1. Rb2NaZn2H5C4O14 (P2_1/c, No. 14): r2SCAN+rVV10 average Bader charge of Rb 0.90 e, average Bader charge of Na 0.89 e, average Bader charge of Zn 1.41 e, average Bader charge of H 0.64 e, average Bader charge of C 2.36 e, average Bader charge of O -1.30 e
2. PbTiO3 (PTO) (P2_1/c, No. 14): r2SCAN average Bader charge of Pb 1.40 e, average Bader charge of Ti 2.29 e, average Bader charge of O -1.23 e
3. CaPt2Sc2 (I4/mmm, No. 139): r2SCAN average Bader charge of Ca 1.42 e, average Bader charge of Sc 1.50 e, average Bader charge of Pt -2.21 e
4. TeS2 (Pbcn): r2SCAN+rVV10 average Bader charge of Te 1.29 e, average Bader charge of S -0.64 e
5. S (sulfur) (C2, No. 5): r2SCAN+rVV10 average Bader charge of S 0.00 e
6. CoLa3Ni (C2/m, No. 12): r2SCAN average Bader charge of La 0.83 e, average Bader charge of Co -1.35 e, average Bader charge of Ni -1.14 e
7. Y2NiP2 (P63/mmc): r2SCAN average Bader charge of Y 1.80 e, average Bader charge of Ni -0.39 e, average Bader charge of P -1.61 e
8. A15 iron: r2SCAN average Bader charge of Fe 0.00 e
9. LaPd2ScSn2 (P-3m1, No. 164): r2SCAN average Bader charge of La 1.56 e, average Bader charge of Sc 1.59 e, average Bader charge of Pd -1.12 e, average Bader charge of Sn -0.45 e
10. Cs2Sc2Se3Te (P3m1, No. 156): r2SCAN+rVV10 average Bader charge of Cs 0.75 e, average Bader charge of Sc 1.80 e, average Bader charge of Te -1.19 e, average Bader charge of Se -1.30 e
11. H2Na3O6Pu (Fdd2, No. 43): r2SCAN+U average Bader charge of Na 0.89 e, average Bader charge of Pu 2.77 e, average Bader charge of O -1.10 e, average Bader charge of H 0.57 e
12. Mg3Rh2Sc3 (P-62m, No. 189): r2SCAN average Bader charge of Sc 1.39 e, average Bader charge of Mg 0.75 e, average Bader charge of Rh -3.22 e